When cubic SrF2 (No. 225) is calculated with PBEsol+D3(BJ), the unit cell volume is 188.1 Å³ and the number of formula units Z is 4.

We ran LDA on K2PtCl4 (P4/mmm) and found that its unit cell volume is 181.2 Å³ and its number of atoms in the cell is 7.

We ran SevenNet-0 (machine-learned potential) on Ba2SrTi3O9 (P-3m1) and found that its unit cell volume is 192.8 Å³, its number of atoms in the cell is 15 and its volume per atom is 12.85 Å³.

We ran r2SCAN on Fe2RuGe (F-43m) and found that its unit cell volume is 201.8 Å³ and its number of atoms in the cell is 16.

We ran MACE-MPA-0 (machine-learned potential) on SnNiAu (No. 129) and found that its unit cell volume is 106.9 Å³ and its number of atoms in the cell is 6.

We ran r²SCAN+D3(BJ) on In2SSeTe (No. 6) and found that its unit cell volume is 287.3 Å³ and its number of atoms in the cell is 10.

We ran PET-OMat-S (machine-learned potential) on Ba2RuTaO6 (P4/mmm) and found that its unit cell volume (10 atoms) is 137.7 Å³ and its volume per atom is 13.77 Å³.

When Ni8W (No. 139) is calculated with r2SCAN, the unit cell volume (Z = 2) is 196.7 Å³ and the volume per atom is 10.93 Å³.